First-principles data

Compound	Space group	System	Functional	Remark	Calculated band gap [eV]	measured
C₈H₁₁FN₆O₇	Cc, #9	-	r2SCAN+rVV10	-	2.58	-
Ca₃In₂	C2/c, #15	-	r2SCAN meta-GGA	-	0.00	-
Ti₄AuGeC₂	P6̄m2, #187	-	r2SCAN meta-GGA	-	0.00	-
Li₂AlIrO₄	P2/m, #10	ε_biax = -1% in the (100) plane	HSE06 hybrid DFT	-	3.24	-
cubic CaSiO₃ perovskite	Pm3̄m, #221	-	DD-r2SCANH	-	7.34	-
In₂GeSe₄	C2/m, #12	-	GW (G0W0 from HSE06)	-	0.75	-
LiSc₈(NH)(NH₂)₃F₂₀	P1, #1	-	HSE06 hybrid DFT	-	4.67	-
MoAs₂ (110) surface	C2/m, #12	6.1 Å thick film	HSE06 hybrid DFT	-	0.00	bulk MoAs2 (C2/m): band gap 0 eV (a metal, no gap)
Pt₄NiCd	P4/mmm, #123	-	PBEsol+DMFT	-	0.00	-
Na₄SrAs₂	R3̄m, #166	-	HSE06 hybrid DFT	-	1.13	-
BaNd₂NiO₅	Immm, #71	-	HSE06 hybrid DFT	4f levels left out	3.53	-
Li₂PdI₆	P3̄1m, #162	-	HSE06 hybrid DFT	-	1.20	-